Simulation summary

1. Sr₂Cu₂OSeF₂ (P4mm, no. 99): HSE06 unit cell volume 129.3 Å³, number of formula units Z 1
2. RuRhAgTi (F-43m, no. 216): r2SCAN unit cell volume 238.7 Å³, number of atoms in the cell 16
3. NaFeAs (P4/nmm, no. 129): PBE volume of the unit cell (Z = 2) 109.2 Å³
4. LaLuS3 (P21/m): PBE unit-cell volume 247.5 Å³, number of atoms in the cell 10
5. ilmenite-type MgGeO₃: PBE+U unit cell volume (hexagonal axes, Z = 6) 309.7 Å³
6. Pr₂CoAlO₆ (C2/m, no. 12): r2SCAN cell volume V (20 atoms) 215.2 Å³
7. skutterudite LaCo₄Sb₁₂: PBE cell volume V 782.3 Å³, number of atoms in the cell 34
8. PaCu4Al2 (I4/mmm): r2SCAN conventional cell volume (14 atoms) 206.1 Å³